Simulation summary

Formula, Symmetry, Theory, λ at the reflectance dip [nm], Reflectivity at the dip wavelength [%]
NiAuIn₄, P4/mmm, DFT-r2SCAN, 670, 52
MgAu₃Zn₂, Cmmm, DFT-r2SCAN, 650, 71